SrY₂Se₄ in #63
functional: r2SCAN+rVV10
B0: 59 GPa

Zn₂Fe₂OTe₃ in #115
functional: r2SCAN and PBEsol+U
frequency of the strongest IR mode: 260 1/cm
absolute infrared intensity of the most intense band: 1310 km/mol
combined IR intensity of all vibrational modes: 2869 km/mol
highest polar LO phonon frequency: 349 1/cm

sapphire (Al₂O₃)
functional: r2SCAN meta-GGA
energy above hull (E_hull): 0.0 meV atom⁻¹
cohesion energy: 6.45 eV per atom
crystal density: 3.99 g/cc
experiment: cohesive energy 731 kcal/mol (corundum), density 3.99 g/cm³ (corundum, ruby)

Li₂In₂GeS₆ in #9
functional: r2SCANh
computed Eg^dir: 3.14 eV
experiment: band gap 3.45 eV

YRu3P4 in P21/c
functional: r2SCAN+rVV10
ΔHf: -0.89 eV per atom

La₃Ru₂Cu in #123
functional: r2SCAN meta-GGA
interband part of Im ε(ω) at a photon energy of 3 eV: 16
interband part of Im ε(ω) at a photon energy of 5 eV: 8.1

K₂Se₅S₄ in #1
functional: r2SCAN+rVV10 shifted to the HSE06 gap
computed onset energy in excess of the band gap Eg: 0.13 eV
photon energy at which the direct absorption coefficient reaches 10 μm⁻¹: 2.21 eV
direct contribution to the absorption coefficient at 589 nm: 8.7 per μm
ideal PCE at 0.5 μm absorber thickness (direct transitions only): 22.8 %

Zr₃Cu₄Si₄ in #71
functional: r2SCAN meta-GGA
electron-phonon resistivity at 300 K: 46.0 μΩ·cm

Fe₂TiGa in #225
functional: r2SCAN+DMFT at 600 K with a fixed double counting, paramagnetic, with an assumed rate for phonons
remark: with mostly assumed scattering
ρ(T = 600 K) calculated within DMFT: 91 μΩ·cm

Hf₂Ga₃ in #43, single manganese impurity atom
functional: r2SCAN meta-GGA
remark: it replaces Ga
solution energy E_sol at solute saturation: 0.27 eV
solute misfit volume: 0.3 Å³ per solute atom
magnetic moment of the solute atom: 3.3 μB

MnN in #186
functional: r2SCAN meta-GGA
computed electronic band gap: 0.00 eV

tetragonal Mn₂B in #140, double counting: fixed, bands: pbesol, kelvin: 300
functional: PBEsol+DMFT at 300 K with a fixed double counting
magnetic-ion character at the poorer band edge in DMFT, set to 0 if gapless or if a wide band determines the gap: 0.00 %

Ta₂Zr₄C₃ in #156
functional: SevenNet-0 (machine-learned potential)
G_VRH: 53.61 GPa
modulus of elasticity (Hill average): 145.0 GPa
single-crystal elastic constant C11: 270.6 GPa
single-crystal elastic constant C12: 106.8 GPa
single-crystal elastic constant C13: 119.8 GPa
single-crystal elastic constant C33: 243.0 GPa

Li₆Zr₂O₇ in #15
functional: r2SCAN meta-GGA
second-order elastic constant C44: 63.7 GPa
second-order elastic constant C55: 59.8 GPa
second-order elastic constant C66: 76.3 GPa
second-order elastic constant C15: 1.2 GPa
second-order elastic constant C25: -0.4 GPa
second-order elastic constant C35: 3.4 GPa

Ti4RuPd in P4/mmm, -3% biaxial strain in the (001) plane, other dimensions held
functional: r2SCAN meta-GGA
remark: without LO-TO splitting
highest-frequency Γ mode without LO–TO splitting: 352 1/cm

Hf₅AuBi₂ in #62
functional: r2SCAN+rVV10
net magnetization: 0.00 μ_B/atom